DFT results

| Formula | Space group | Method | Result |
|---|---|---|---|
| ZnGaAsS | R3m | HSE06 | cell volume (hexagonal axes) 258.4 Å³; number of formula units Z 3 |
| LaPdGa2Al4 | P4/mmm | r²SCAN | cell volume 150.9 Å³; number of atoms in the cell 8; volume per atom 18.86 Å³ |
| Ba2RuO3I | P4/nmm | r2SCAN+rVV10 | cell volume 284.9 Å³; number of formula units Z 2 |
| GaBN2 | R3m | HSE06 | cell volume (hexagonal axes, 12 atoms) 102.5 Å³ |
| Ru4NiSi5 | C2/m | PBEsol | cell volume 243.0 Å³; number of formula units Z 2; volume per atom 12.15 Å³ |
| RbBa4Zn2Al3Bi | P-6m2 | r²SCAN | cell volume 358.5 Å³; number of atoms in the cell 11 |
| SnZn5Te6 | P3m1 | PBEsol | cell volume (Z = 1) 361.0 Å³ |
| hcp Hf | P63/mmc | CHGNet 0.3.0 (machine-learned potential) | cell volume (2 atoms) 44.75 Å³ |
| CsRbScInO4 | P2/m | PBEsol | cell volume 124.8 Å³; number of formula units Z 1 |
| HfTiS4 | C2/m | rev-vdW-DF2 | cell volume (12 atoms) 244.9 Å³ |
| HgCdS2 | R3m | Stillinger-Weber (force field) | cell volume (hexagonal axes) 299.8 Å³; number of formula units Z 3 |
| CaGe38TcTe8Se32 | P1 | r²SCAN | cell volume (Z = 1) 2074 Å³ |
| WSTe | P-3m1 | rev-vdW-DF2 | cell volume (Z = 2) 129.8 Å³; volume per atom 21.63 Å³ |
| alpha-quartz SiO2 | - | LDA | cell volume (Z = 3) 105.8 Å³ |
| KSnSb | P63mc | r²SCAN | cell volume 220.7 Å³; number of atoms in the cell 6 |
| La2PdAl2 | C2/m | r²SCAN | cell volume 484.2 Å³; number of atoms in the cell 20; volume per atom 24.21 Å³ |
| Ir7Si4 | R-3m | r²SCAN | cell volume (hexagonal axes) 476.5 Å³; number of atoms in the cell 33; volume per atom 14.44 Å³ |
| MnAs | P63/mmc | r²SCAN | cell volume (Z = 4) 143.0 Å³; volume per atom 17.88 Å³ |
| K2MgCl4 | I4/mmm | r²SCAN | cell volume (Z = 2) 378.2 Å³ |
| L12 Au3Pd | Pm-3m | r²SCAN | cell volume (4 atoms) 67.30 Å³; volume per atom 16.83 Å³ |
| KNaBaSn | F-43m | PET-MAD-S 1.6 (machine-learned potential) | cell volume 567.0 Å³; number of atoms in the cell 16; volume per atom 35.44 Å³ |
| GaHfAs2F | P-6m2 | PBE | cell volume (5 atoms) 106.1 Å³ |
| Cs3EuF7 | Cm | r²SCAN | cell volume 527.6 Å³; number of atoms in the cell 22 |
| Ho5O5Br3Cl2 | R-3m | r2SCAN+rVV10 | cell volume (hexagonal axes) 1774 Å³; number of formula units Z 6 |
| Te2SeSO8 | Cm | MACE-MPA-0 (machine-learned potential) | cell volume 394.4 Å³; number of atoms in the cell 24 |
| K2PtC2 | P-3m1 | PET-MAD-S 1.6 (machine-learned potential) | cell volume 117.3 Å³; number of formula units Z 1 |
| Hf3CoCu2Al3 | P-62m | r²SCAN | cell volume 142.0 Å³; number of formula units Z 1; volume per atom 15.78 Å³ |
| TiCo2ZnGe2 | P-3m1 | MACE-MPA-0 (machine-learned potential) | cell volume (6 atoms) 80.58 Å³ |
| BiB2O3F3 | R3 | HSE06 | cell volume (hexagonal axes, Z = 3) 303.5 Å³ |
| BaAg2Te2 | Pnma | PET-MAD-S 1.6 (machine-learned potential) | cell volume 605.4 Å³; number of formula units Z 4 |
| VP4 | C2/c | r²SCAN | cell volume 331.4 Å³; number of atoms in the cell 20 |
| Sc4Au6LiCu | I4mm | SevenNet-0 (machine-learned potential) | cell volume 437.7 Å³; number of formula units Z 2 |